Tl2HgSnSe4 in I-42m
functional: r2SCAN+rVV10
total magnetic moment: 0.00 μB per formula unit

orthorhombic manganese silicon nitride in Pna21
functional: revPBE
net magnetic moment: 0.00 μB/formula unit